Simulation summary

Compound, Symmetry, System, Theory, Full width at half-maximum (FWHM) of the defect-related PL band at room temperature [eV], HR factor of the defect
α-Al2O3, -, rhodium-on-aluminum substitution, "the study of a defect (r2SCAN, along one configuration coordinate)", 0.84, 19.4
Ba3TaAs3O, Pnma, rhodium-on-tantalum substitution, "the study of a defect (r2SCAN+rVV10, along one configuration coordinate)", 0.28, 11.3